Simulation summary

| Compound | Space group | Case | experiment | Theory | Remark | Surface energy [J/m2] |
|---|---|---|---|---|---|---|
| cubic AuCdSb | F-43m | (1 1 0) face | - | r²SCAN | - | 0.55 |
| tetragonal NbRh | P4/mmm | (1 0 1) face, t_film = 9.1 Å | - | WC | doubtful: it includes the strain energy of another functional's geometry | 2.46 |
| monoclinic Al4O7Sr | C2/c | (3 1 -1) face | - | r²SCAN | - | 1.34 |
| PrGeSi | Imma | (112) surface | - | r²SCAN | - | 0.70 |
| monoclinic Cd2Cs2O3 | P21/c | (0 0 1) face | - | r²SCAN | - | 0.39 |
| orthorhombic SiY3 | Pnma | (0 2 1) face | - | r²SCAN | - | 1.16 |
| C49 HfSi2 | Cmcm | (0 0 1) face | - | r²SCAN | - | 1.51 |
| tetragonal CdHg3K4Rb4Te4 | P4mm | (2 2 1) face | - | r²SCAN+rVV10 | - | 0.30 |
| cubic Ru2WZn | Fm-3m | (2 2 1) face | - | r²SCAN | - | 3.04 |
| fcc Ag | - | (3 1 1) face, t_film = 7.3 Å | Ag (Fm-3m): mean surface energy 1.14 J/m² | LDA | doubtful: it includes the strain energy of another functional's geometry | 1.31 |
| BeIn2Se4 | I-42m | (001) surface | - | r²SCAN+rVV10 | - | 0.57 |
| hexagonal AsCr | P63/mmc | (0001) face, top layer a half layer of As, then Cr | - | r²SCAN | - | 1.67 |